Computed values

Compound, Symmetry, Functional, Result
Li2ZnGe, F-43m, r2SCAN + SOC, split-off energy Δso 0.19 eV; SOC-induced valence-band spin splitting 0.00 meV; spin splitting of the conduction band 0.00 meV
Ca1 O6 Sr5, "C2/m, monoclinic", r2SCAN + SOC, split-off energy Δso 0.058 eV; SOC-induced valence-band spin splitting 0.00 meV; coefficient α of the SOC-induced valence-band spin splitting 0.00 eV Å; spin splitting of the conduction band 0.00 meV; spin-splitting parameter α of the conduction band 0.00 eV Å
As3 Ge2 Mg2 P1, "C2, monoclinic", r2SCAN + SOC, split-off energy Δso 0.24 eV; SOC-induced valence-band spin splitting 3 meV; coefficient α of the SOC-induced valence-band spin splitting 0.17 eV Å; spin splitting of the conduction band 1 meV; spin-splitting parameter α of the conduction band 0.13 eV Å
Ca2CuO2Cl, R-3m, r2SCAN + SOC, split-off energy Δso 0.18 eV; SOC-induced valence-band spin splitting 0.00 meV; coefficient α of the SOC-induced valence-band spin splitting 0.00 eV Å; spin splitting of the conduction band 0.00 meV; spin-splitting parameter α of the conduction band 0.00 eV Å